DFT results

compound & symmetry & theory & result \\
\hline
La2NpO6 & C2/m & r²SCAN & nearest neighbours (Np–O) 1.93 Å; nearest neighbours (La–O) 2.35 Å \\
CuMn3Sn2S8 & R3m & r²SCAN & nearest neighbours (Cu–S) 2.28 Å; nearest neighbours (Mn–S) 2.43 Å; nearest neighbours (Sn–S) 2.44 Å \\
FrTl(SO4)2 & R-3 & r²SCAN & nearest neighbours (S–O) 1.45 Å; nearest neighbours (Tl–O) 2.25 Å; nearest neighbours (Fr–O) 3.18 Å \\
LuMo2O7F & P2/c & r²SCAN & nearest neighbours (Mo–O) 1.71 Å; nearest neighbours (Lu–F) 2.11 Å \\
Sc2Te3 & Immm & r²SCAN+rVV10 & nearest neighbours (Sc–Te) 2.90 Å \\
LaAg3 & Pmmn & r²SCAN & nearest neighbours (Ag–Ag) 2.88 Å; nearest neighbours (La–Ag) 3.20 Å \\
BiZrS2 & R-3m & r²SCAN & nearest neighbours (Zr–S) 2.58 Å; nearest neighbours (Bi–S) 2.86 Å \\
C2H8N8O6Sr & C2/c & r²SCAN+rVV10 & nearest neighbours (O–H) 0.97 Å; nearest neighbours (O–N) 1.30 Å; nearest neighbours (N–N) 1.31 Å; nearest neighbours (C–N) 1.34 Å; nearest neighbours (Sr–O) 2.50 Å \\
Sn3Se2Cl2 & C2/m & r²SCAN+rVV10 & nearest neighbours (Sn–Se) 2.77 Å; nearest neighbours (Sn–Cl) 2.82 Å \\
V5W5Si6 & Amm2 & r²SCAN & nearest neighbours (V–V) 2.41 Å; nearest neighbours (V–Si) 2.48 Å; nearest neighbours (W–Si) 2.51 Å \\
RbCuICl6 & C2 & r²SCAN+rVV10 & nearest neighbours (Cu–Cl) 2.21 Å; nearest neighbours (I–Cl) 2.42 Å; nearest neighbours (Rb–Cl) 3.23 Å \\
Cs6Pb2O5 & P-1 & r²SCAN+rVV10 & nearest neighbours (Pb–O) 2.15 Å; nearest neighbours (Cs–O) 2.78 Å \\
Rb2Ge4O7 & P-3m1 & r²SCAN & nearest neighbours (Ge–O) 1.73 Å; nearest neighbours (Rb–O) 2.98 Å \\
BaSrYWO6 & P2 & r²SCAN+U & nearest neighbours (W–O) 1.92 Å; nearest neighbours (Y–O) 2.20 Å; nearest neighbours (Sr–O) 2.57 Å; nearest neighbours (Ba–O) 2.70 Å \\
C17H21NO & P-1 & r²SCAN+rVV10 & nearest neighbours (C–H) 1.08 Å; nearest neighbours (C–O) 1.23 Å; nearest neighbours (C–N) 1.36 Å; nearest neighbours (C–C) 1.38 Å \\
CsRb2CdCl5 & I4/mcm & r²SCAN+rVV10 & nearest neighbours (Cd–Cl) 2.45 Å; nearest neighbours (Rb–Cl) 3.19 Å; nearest neighbours (Cs–Cl) 3.66 Å \\
Fe7Al & I4/mmm & r²SCAN & nearest neighbours (Fe–Fe) 2.45 Å; nearest neighbours (Fe–Al) 2.51 Å \\
Pd5ZnIn4 & P4/mmm & r²SCAN & nearest neighbours (Pd–Zn) 2.68 Å; nearest neighbours (Pd–In) 2.81 Å \\
Sr2GaIrO6 & C2/m & r²SCAN & nearest neighbours (Ga–O) 1.96 Å; nearest neighbours (Ir–O) 1.96 Å; nearest neighbours (Sr–O) 2.53 Å \\
α-AgSO4 & C2/c & r²SCAN & nearest neighbours (S–O) 1.48 Å; nearest neighbours (Ag–O) 2.13 Å \\
BiMnPaO6 & P312 & r²SCAN+U & nearest neighbours (Mn–O) 1.94 Å; nearest neighbours (Pa–O) 2.20 Å; nearest neighbours (Bi–O) 2.32 Å \\
K2TlSnCl5 & Cmc21 & r²SCAN+rVV10 & nearest neighbours (Sn–Cl) 2.57 Å; nearest neighbours (Tl–Cl) 2.86 Å; nearest neighbours (K–Cl) 3.11 Å \\
Cs2PbNiBr6 & Fm-3m & r²SCAN+U+rVV10 & nearest neighbours (Ni–Br) 2.56 Å; nearest neighbours (Pb–Br) 2.95 Å; nearest neighbours (Cs–Br) 3.90 Å \\
KAlSiS4 & I-4 & r²SCAN+rVV10 & nearest neighbours (Si–S) 2.14 Å; nearest neighbours (Al–S) 2.26 Å; nearest neighbours (K–S) 3.00 Å \\
SrSn4Se8 & R-3m & r²SCAN+rVV10 & nearest neighbours (Sn–Se) 2.75 Å; nearest neighbours (Sr–Se) 3.08 Å \\
Cu2Ag & I4/mmm & r²SCAN & nearest neighbours (Cu–Cu) 2.46 Å; nearest neighbours (Cu–Ag) 2.70 Å; nearest neighbours (Ag–Ag) 2.84 Å \\
HfZrAsP & P-6m2 & r²SCAN & nearest neighbours (Hf–P) 2.56 Å; nearest neighbours (Zr–P) 2.59 Å; nearest neighbours (Hf–As) 2.76 Å; nearest neighbours (Zr–As) 2.79 Å \\
Ba5OS4 & I4 & r²SCAN+rVV10 & nearest neighbours (Ba–O) 2.55 Å; nearest neighbours (Ba–S) 3.10 Å \\
Cs2S2O7 & C2/c & r²SCAN & nearest neighbours (S–O) 1.45 Å; nearest neighbours (Cs–O) 3.05 Å \\
Y4Cu3Bi8 & P-4m2 & r²SCAN+rVV10 & nearest neighbours (Cu–Bi) 2.64 Å; nearest neighbours (Y–Cu) 3.12 Å; nearest neighbours (Bi–Bi) 3.17 Å \\
Ag2GaCl6 & C2/c & r²SCAN+rVV10 & nearest neighbours (Ga–Cl) 2.16 Å; nearest neighbours (Ag–Cl) 2.53 Å \\
Sc2ZrGa6 & P6/mmm & r²SCAN & nearest neighbours (Ga–Ga) 2.45 Å; nearest neighbours (Sc–Ga) 2.97 Å; nearest neighbours (Zr–Ga) 2.97 Å \\